Computed values

We ran r²SCAN on the (12-1) surface of Sr8Hf7ZrN16 (C2/m) and found that its surface energy is 0.82 J/m2. When the (110) surface of ZrSnO4 (P2/c) is calculated with PBEsol, the surface energy is 1.28 J/m2.